Calculated properties

At the DFT-r2SCAN level, rhombohedral V2Ru3As2 (R3m, rhombohedral) shows a first-neighbor distance r(Ru–As) of 2.46 angstrom and a first-neighbor distance r(V–Ru) of 2.47 angstrom.
At the DFT-r2SCAN level, rhombohedral Hf2V3Ni (R-3m, rhombohedral) shows a superconducting energy gap of 0.67 meV, a superconducting gap spread of 44 %, a λL of 78 nm, a ξ of 48 nm, an electronic heat capacity coefficient renormalised by electron-phonon coupling of 23 mJ/(K² mol of formula units) and a density of states at the Fermi level for both spins of 0.97 per eV per atom.